First-principles data

Formula & Space group & Functional & Result \\
\hline
Cu2ZnTiS4 & I-42m & MACE-MPA-0 (machine-learned potential) & unit cell volume (Z = 2) 312.1 Å³; volume per atom 19.51 Å³ \\
ZrV2O6 & Cm & HSEsol & cell volume (18 atoms) 197.6 Å³ \\
CaAlSi & P4/nmm & N12 & volume of the conventional unit cell (Z = 2) 119.4 Å³ \\
Li2Ni7Si3 & I4/mmm & DFT (LDA) & volume of the conventional unit cell (24 atoms) 239.5 Å³ \\